| crystal | space group | functional | result |
|---|---|---|---|
| InGaCr2O6 | R3 | r²SCAN+U | principal EFG component Vzz at the In site 8.68 ×10²¹ V/m²; EFG asymmetry parameter η at the In site 0.00; modulus of the indium nuclear quadrupole coupling e²Qq/h 162 MHz; highest-frequency In NQR line 27.0 MHz; principal EFG component Vzz at the Ga site 2.99 ×10²¹ V/m²; EFG asymmetry parameter η at the Ga site 0.00 |
| ThPuBr5 | P2_1/m | r²SCAN+rVV10 | principal EFG component Vzz at the Th site -15.9 ×10²¹ V/m²; EFG asymmetry parameter η at the Th site 0.88; modulus of the thorium nuclear quadrupole coupling e²Qq/h 1196 MHz; highest-frequency Th NQR line 322 MHz |
| HgMn3I8 | R-3m | r²SCAN+U+rVV10 | principal EFG component Vzz at the Mn site -0.31 ×10²¹ V/m²; modulus of the manganese nuclear quadrupole coupling e²Qq/h 2.48 MHz; highest-frequency Mn NQR line 0.744 MHz |
| Nb6WMn | I4/mmm | r2SCAN | principal EFG component Vzz at the W site -18.6 ×10²¹ V/m²; EFG asymmetry parameter η at the W site 0.02 |
| ScRh4PdGa2 | P4/mmm | r2SCAN | principal EFG component Vzz at the Sc site -0.17 ×10²¹ V/m²; EFG asymmetry parameter η at the Sc site 0.00; modulus of the scandium nuclear quadrupole coupling e²Qq/h 0.909 MHz; highest-frequency Sc NQR line 0.195 MHz; principal EFG component Vzz at the Rh site -2.06 ×10²¹ V/m²; EFG asymmetry parameter η at the Rh site 0.07 |
| Sc6InBi | P4/mmm | r2SCAN | principal EFG component Vzz at the In site -0.30 ×10²¹ V/m²; EFG asymmetry parameter η at the In site 0.00; modulus of the indium nuclear quadrupole coupling e²Qq/h 5.67 MHz; highest-frequency In NQR line 0.944 MHz; principal EFG component Vzz at the Bi site -1.44 ×10²¹ V/m²; EFG asymmetry parameter η at the Bi site 0.00 |
| Rb2In2B2P4O16(OH)2 | P-1 | r2SCAN | principal EFG component Vzz at the B site 0.28 ×10²¹ V/m²; EFG asymmetry parameter η at the B site 0.30; modulus of the boron nuclear quadrupole coupling e²Qq/h 0.271 MHz; highest-frequency B NQR line 0.138 MHz |
| RbSmSe2 | R-3m | r²SCAN+rVV10 | principal EFG component Vzz at the Rb site -4.83 ×10²¹ V/m²; EFG asymmetry parameter η at the Rb site 0.00; modulus of the rubidium nuclear quadrupole coupling e²Qq/h 15.6 MHz; highest-frequency Rb NQR line 7.80 MHz; principal EFG component Vzz at the Se site 0.028 ×10²¹ V/m²; EFG asymmetry parameter η at the Se site 0.00 |
| Na4NiMn3S8 | R-3m | r2SCAN | principal EFG component Vzz at the Ni site 0.46 ×10²¹ V/m²; EFG asymmetry parameter η at the Ni site 0.00; modulus of the nickel nuclear quadrupole coupling e²Qq/h 1.80 MHz; highest-frequency Ni NQR line 0.902 MHz; principal EFG component Vzz at the Mn site -0.98 ×10²¹ V/m²; EFG asymmetry parameter η at the Mn site 0.99 |
| CdGaSbO5 | C2/c | r2SCAN | principal EFG component Vzz at the Cd site 17.0 ×10²¹ V/m²; EFG asymmetry parameter η at the Cd site 0.04; principal EFG component Vzz at the Ga site 3.15 ×10²¹ V/m²; EFG asymmetry parameter η at the Ga site 0.91; modulus of the gallium nuclear quadrupole coupling e²Qq/h 13.0 MHz; highest-frequency Ga NQR line 7.37 MHz |
| YGa2Al | P4/mmm | r2SCAN | principal EFG component Vzz at the Al site 2.23 ×10²¹ V/m²; EFG asymmetry parameter η at the Al site 0.00; modulus of the aluminum nuclear quadrupole coupling e²Qq/h 7.91 MHz; highest-frequency Al NQR line 2.37 MHz |
| LaYAu2Bi4 | P4mm | r²SCAN+rVV10 | principal EFG component Vzz at the La site -0.83 ×10²¹ V/m²; EFG asymmetry parameter η at the La site 0.00; modulus of the lanthanum nuclear quadrupole coupling e²Qq/h 4.14 MHz; highest-frequency La NQR line 0.888 MHz; principal EFG component Vzz at the Y site -1.75 ×10²¹ V/m²; EFG asymmetry parameter η at the Y site 0.00 |
| SrCa2Cu2Si2 | R-3m | r2SCAN | principal EFG component Vzz at the Sr site -3.57 ×10²¹ V/m²; EFG asymmetry parameter η at the Sr site 0.00; modulus of the strontium nuclear quadrupole coupling e²Qq/h 26.4 MHz; highest-frequency Sr NQR line 4.39 MHz; principal EFG component Vzz at the Ca site 3.07 ×10²¹ V/m²; EFG asymmetry parameter η at the Ca site 0.00 |
| U2CoC2H | Immm | r2SCAN | principal EFG component Vzz at the H site 0.18 ×10²¹ V/m²; EFG asymmetry parameter η at the H site 0.01; modulus of the hydrogen nuclear quadrupole coupling e²Qq/h 0.013 MHz; highest-frequency H NQR line 0.010 MHz |
| CoAsO4 | Imma | r²SCAN+U | principal EFG component Vzz at the Co site 2.31 ×10²¹ V/m²; EFG asymmetry parameter η at the Co site 0.07; modulus of the cobalt nuclear quadrupole coupling e²Qq/h 23.5 MHz; highest-frequency Co NQR line 5.03 MHz; principal EFG component Vzz at the As site -10.7 ×10²¹ V/m²; EFG asymmetry parameter η at the As site 0.44 |
| LaMgB3O7 | Cmme | r2SCAN | principal EFG component Vzz at the La site -17.0 ×10²¹ V/m²; EFG asymmetry parameter η at the La site 0.96; modulus of the lanthanum nuclear quadrupole coupling e²Qq/h 84.7 MHz; highest-frequency La NQR line 16.3 MHz; principal EFG component Vzz at the Mg site -2.35 ×10²¹ V/m²; EFG asymmetry parameter η at the Mg site 0.88 |